When orthorhombic Ta2NiIrPt2Zn2 (C222) is calculated with HSE06, the volume of the conventional unit cell is 234.2 Å³, the number of atoms in the cell is 16 and the volume per atom is 14.64 Å³.
We ran r2SCAN on BeCd2SeTe2 (Imm2) and found that its conventional cell volume (12 atoms) is 342.6 Å³.
When tetragonal Zr4NiCu (I422) is calculated with PBEsol, the conventional cell volume (Z = 2) is 215.7 Å³.
We ran r2SCAN on Co3IrGe3Sb6Te3 (R-3) and found that its unit-cell volume (hexagonal axes) is 2174 Å³ and its number of formula units Z is 6.
When cubic WRu2Ga (Fm-3m) is calculated with r2SCAN-L, the unit cell volume is 230.6 Å³ and the number of formula units Z is 4.
We ran LDA on ZrVN2 (P4/mmm) (remark: doubtful) and found that its unit cell volume (4 atoms) is 40.69 Å³.
We ran HSE06 on trigonal PdInNiSn2 (P3m1) and found that its volume of the conventional unit cell (Z = 1) is 97.06 Å³.
We ran r2SCAN on tetragonal LiCdAlP2 (P-4m2) and found that its unit cell volume (5 atoms) is 96.00 Å³.
We ran r2SCAN on tetragonal LaIr2Ge (I4_1/amd) and found that its unit cell volume is 633.6 Å³ and its number of formula units Z is 8.
We ran r2SCAN on monoclinic HfRuTi2N2 (Pm) and found that its cell volume V (Z = 1) is 75.61 Å³.
We ran PET-OMat-S (machine-learned potential) on orthorhombic HfNbSi4 (Amm2) and found that its conventional cell volume is 188.8 Å³, its number of atoms in the cell is 12 and its volume per atom is 15.73 Å³.
We ran r2SCAN on monoclinic Ba2HgO2Br2 (C2/m) and found that its unit cell volume (Z = 2) is 372.5 Å³.